Calculated properties

PET-MAD-S 1.6+D3(BJ) (machine-learned potential) gives a sheet of CdCl2 [R-3m] (2 layers) a cleavage energy of 0.23 J/m2. LDA predicts that a sheet of tetradymite-type Sb2SeTe2 [R-3m] (1 layer) has a cleavage energy of 0.30 J/m2. PBE+D3(BJ) predicts that a nanosheet of CuHFCl [No. 160] (3-layer stack) has a cleavage energy of 0.88 J/m2. LDA gives a nanosheet of ordered GaTe₀.₅Se₀.₅ [No. 160] (4-layer stack) a cleavage energy of 0.19 J/m2. PET-OMat-S+D3(BJ) (machine-learned potential) gives a sheet of InGaSeTe [R3m] (2 layers) a cleavage energy of 0.32 J/m2. LDA predicts that a sheet of alpha-SnO [P4/nmm] (2 layers) has a cleavage energy of 0.57 J/m2. r²SCAN+D3(BJ) gives a sheet of Zn2PBr [P3m1] (2 layers) a cleavage energy of 0.31 J/m2. PET-OMat-S+D3(BJ) (machine-learned potential) predicts that a nanosheet of GeSSe [No. 156] (layer count 1) has a cleavage energy of 0.34 J/m2. PET-OMat-S+D3(BJ) (machine-learned potential) predicts that a nanosheet of rhombohedral bismuth selenide (3-layer stack) has a cleavage energy of 0.36 J/m2. PET-OMat-S+D3(BJ) (machine-learned potential) gives a sheet of NiBr2 [R-3m] (2 layers) a cleavage energy of 0.29 J/m2. PBE+D3(BJ) gives a nanosheet of HfPt₂S₆ [No. 162] (layer count 1) a cleavage energy of 0.37 J/m2. PET-OMAD-S+D3(BJ) (machine-learned potential) predicts that a nanosheet of Zr₂Sn₂S₅Se₃ [No. 6] (layer count 1) has a cleavage energy of 0.58 J/m2. rev-vdW-DF2 gives a nanosheet of CdI2-type cobalt dioxide (4-layer stack) a cleavage energy of 0.38 J/m2. PBE+D3(BJ) predicts that a nanosheet of BiSbSeTe₂ [No. 12] (2-layer stack) has a cleavage energy of 0.44 J/m2. PET-MAD-S 1.6+D3(BJ) (machine-learned potential) gives a nanosheet of ordered SnS₁.₅Se₀.₅ [No. 8] (layer count 1) a cleavage energy of 0.30 J/m2. rev-vdW-DF2 predicts that a nanosheet of Ge₄S₂SeTe [No. 6] (layer count 1) has a cleavage energy of 0.55 J/m2. PET-OMat-S+D3(BJ) (machine-learned potential) gives a sheet of BiSbS3 [R3m] (1 layer) a cleavage energy of 0.31 J/m2. r²SCAN+D3(BJ)-ATM predicts that a nanosheet of PtSeTe [No. 156] (layer count 1) has a cleavage energy of 0.41 J/m2. PBE+D3(BJ) gives a nanosheet of titanium disulfide [No. 164] (2-layer stack) a cleavage energy of 0.55 J/m2. PBE+D3(BJ) gives a nanosheet of β-gallium selenide (layer count 1) a cleavage energy of 0.30 J/m2. PBE+D3(BJ) predicts that a nanosheet of BiSbTe₃ [No. 11] (layer count 1) (remark: doubtful) has a cleavage energy of 0.41 J/m2. SevenNet-l3i5+D3(BJ) (machine-learned potential) gives a nanosheet of W₃MoS₆Se₂ [No. 8] (2-layer stack) a cleavage energy of 0.58 J/m2. LDA predicts that a sheet of WMoTe4 [Pmn21] (2 layers) (remark: doubtful: it includes the strain energy of another functional's geometry) has a cleavage energy of 0.16 J/m2. rev-vdW-DF2 predicts that a nanosheet of iron selenide [No. 129] (layer count 1) (remark: doubtful) has a cleavage energy of 0.38 J/m2. PBE+D3(BJ) gives a nanosheet of ordered In₀.₅Ga₀.₅Se [No. 186] (4-layer stack) a cleavage energy of 0.30 J/m2. PBE+D3(BJ) gives a nanosheet of CaPb₃I₈ [No. 164] (2-layer stack) a cleavage energy of 0.20 J/m2. r²SCAN+rVV10 gives a sheet of rhombohedral graphite (C) [R-3m] (4 layers) a cleavage energy of 0.44 J/m2. rVV10 predicts that a nanosheet of SnCuO₂ [No. 99] (2-layer stack) (remark: doubtful) has a cleavage energy of 0.43 J/m2. PBE+D3(BJ) predicts that a nanosheet of ZrSnSSe₃ [No. 8] (layer count 1) has a cleavage energy of 0.37 J/m2. MACE-MPA-0+D3(BJ) (machine-learned potential) gives a nanosheet of ordered GaSe₀.₅S₀.₅ [No. 164] (3-layer stack) a cleavage energy of 0.34 J/m2. r²SCAN+D3(BJ) predicts that a nanosheet of vanadium tetrafluoride [No. 14] (layer count 1) has a cleavage energy of 0.23 J/m2. PBE+D3(BJ) predicts that a nanosheet of NbMoS₄ [No. 8] (2-layer stack) has a cleavage energy of 0.64 J/m2.